Simulation summary

## Ga2CuNi2 (P4/mbm)
r2SCAN results
mean ε2 over 800–2500 nm (interband only, no Drude term): 21